DFT results

Th3WN6 (space group Cmc2_1) by r2SCAN → electrons per atom (filled shells, N 2p) 3.9, band centre from the valence band top (filled shells, N 2p) -2.09 eV
Mg2WMoO6 (space group P1) by r2SCAN+U → mean Bader charge (Mg) 1.76 e, mean Bader charge (W) 2.87 e, mean Bader charge (Mo) 1.98 e, mean Bader charge (O) -1.39 e
FrBiO3 (space group R-3) by r2SCAN → mean electron effective mass 0.46 m_e
Ni8GaAs2 (space group Immm) by r2SCAN → elastic constant (C44) 94.9 GPa, elastic constant (C55) 76.0 GPa, elastic constant (C66) 97.1 GPa
YScN2 (space group R-3m), 600 K by r2SCAN → cubic forces at classical thermal displacements percent of harmonic 15, four phonon percent of heat carrying phonons scattering 12, tunnelling percent of conductivity 7
HfTi3C2Se2 (space group P3m1) by LDA (remark: doubtful: it includes the strain energy of another functional's geometry) → formation energy -1.24 eV/atom
NiZnGe (space group F-43m) by r2SCAN → unscreened plasma energy of free electrons 8.15 eV, lowest plasmon 16.33 eV, plasmonic quality −ε1/ε2 at 633 nm 0.58, sunlight absorbed by an opaque piece 28 %, daylight through a 10 nm film 40 %, mean interband ε2 from 800 to 2500 nm 14
Fm-3m CdF2(110) on a Pna2_1 CdP2(110) substrate, lattice match 2 by r2SCAN+rVV10 → work of separation 0.921 J/m², shortest distance across 2.28 Å, interface dipole -0.420 eV
Sr4RhNbO8 (space group Cmmm), electrons in the conduction band by HSE06 with spin–orbit coupling → Seebeck coefficient at 300 K (doping 1e+18 per cm³) -499 μV/K, Seebeck coefficient at 300 K (doping 1e+19 per cm³) -301 μV/K, Seebeck coefficient at 300 K (doping 1e+20 per cm³) -110 μV/K, Seebeck coefficient at 300 K (doping 1e+21 per cm³) -20 μV/K
Sc2WC3 (space group Pbam) by r2SCAN → field gradient Vzz (W) 29.1 ×10²¹ V/m², field gradient's asymmetry (W) 0.17
V5Si (space group Cmmm) by r2SCAN → field gradient Vzz (Si) 0.16 ×10²¹ V/m², field gradient's asymmetry (Si) 0.59
calcium-ferrite-type CaGa2O4 (space group Pnma), (100) surface, ending in Ca over O, from the bulk band edges by HSE06 → surface ionization energy 6.02 eV
ScCo4In (space group P63mc) by r2SCAN → formation energy -0.18 eV/atom
Ra2GdSbO6 (space group Fm-3m) by r2SCAN shifted to the HSE06 gap → refractive index at long wavelengths 1.97, electronic permittivity 3.89, refractive index at 589 nm 2.00, Abbe number 44, onset of direct absorption at 1 per μm 5.46 eV, computed onset above band gap 0.21 eV
Rb2KCeCl8 (space group P-1) by HSE06 → computed band gap 2.33 eV
Y2CmN3 (space group P-3m1) by r2SCAN → nearest neighbours (Y–N) 2.46 Å, nearest neighbours (Cm–N) 2.50 Å
fluorite-type CoSi2 (space group Fm-3m) by r2SCAN → width of the hyperbolic range of photon energy 0.00 eV, chroma C* 13, lightness L* 56, redness a* 3, yellowness b* -13, least plasma energy over polarisations 6.56 eV
C10H24Cl2GeP2 (space group C2/c) by r2SCAN+rVV10 → electron density of states mass 2.9 m_e, effective density of conduction states at 300 K 1.2e+20 per cm³, distance to the next conduction band 0.02 eV, hole mass 27 m_e, hole density of states mass 14 m_e, effective density of valence states at 300 K 1.3e+21 per cm³
Rb3Ce2ThS6 (space group C2/m) by r2SCAN+rVV10 → states at Fermi level with spin-orbit coupling 0.56 per eV per atom
Mg3HgS2Se2 (space group R3m) by HSE06 → computed band gap 2.12 eV
SrAg2Al3 (space group P6/mmm) by r2SCAN → density of states within about 0.4 eV of the Fermi level 0.269 states/eV per atom
NiTiTeO6 (space group P-31c) by Boltzmann equation in r2SCAN+U (remark: without scattering by spins) → ratio of the best direction's lattice thermal conductivity to the worst's at 300 K by the Boltzmann equation in r2SCAN+U 1.21, lattice thermal conductivity in its worst direction at 300 K by the Boltzmann equation in r2SCAN+U 6.69 W/(m K), mean lattice thermal conductivity in r2SCAN+U at 300 K 7.65 W/(m K)
CuSb2 (space group Pnnm) by r2SCAN → unscreened plasma energy of free electrons 6.16 eV, least unscreened plasma energy over polarisations 5.68 eV, lowest plasmon 15.70 eV, plasmonic quality −ε1/ε2 at 633 nm 0.74, sunlight absorbed by an opaque piece 27 %, daylight through a 10 nm film 16 %
Ca4OS3 (space group Pmn2_1), shear strain of +3.6% between the [100] and [010] directions by PBEsol → energy relative to the unstrained cell 0.198 meV/atom, shear stress 0.065 GPa
TaO2 (space group I4_1/a) by r2SCAN → hole mass (in the ab plane) 9.2 m_e, hole mass (along c) 1.4 m_e
In3GaTe2Se2 (space group P3m1), v_Ga^0 (site 1 of 2), simulation box of 48 atoms by HSE06+D3(BJ) → computed widest gap near the Fermi level 0.273 eV, computed gap between filled and empty levels 0.000 eV, net spin moment of the cell 0.997 μB, largest spin moment on one atom 0.116 μB
Co2ScAl3O8 (space group P2_1) by r2SCAN+U → bulk modulus 198 GPa
C8H36N4O16P4 (space group P-1) by r2SCAN+rVV10 shifted to the HSE06 gap → refractive index at 589 nm (at 19° from b) 1.55, refractive index at 589 nm (at 24° from a) 1.57, refractive index at 589 nm (at 33° from c) 1.59
keithconnite (Pd20Te7) by PBEsol → superconducting temperature at other mu star (0.10) 1.1 K, superconducting temperature at other mu star (0.16) 0.34 K
C7H4O3Pb (space group P21/c) by r2SCAN+rVV10 → energy above hull 166 meV/atom, cohesive energy 5.44 eV/atom, density 3.43 g/cm³, formation energy with spin-orbit coupling -0.417 eV/atom
Li2GeO3 (space group Cmc2_1), Li_Ge by HSE06 → transition level above valence band (0/-1) 3.09 eV, transition level below conduction band (0/-1) 2.58 eV, transition level above valence band (-1/-2) 4.45 eV, transition level below conduction band (-1/-2) 1.22 eV, transition level above valence band (-2/-3) 4.86 eV, transition level below conduction band (-2/-3) 0.81 eV
RbK2ScCl6 (space group R-3), +0.5% uniaxial strain along [11-20] by PBEsol → volume 31.4 Å³/atom